Computed values

Ge4C [R3m], +1% biaxial strain in the (0001) plane | PET-OMat-S (machine-learned potential) | lowest zone-center optical phonon frequency (negative if imaginary) 48.79 cm⁻¹
chalcopyrite ZnSnP$_2$, uniaxial [110] strain of -1.5% | r2SCAN | mean ε$_{trans}$ 0.354 %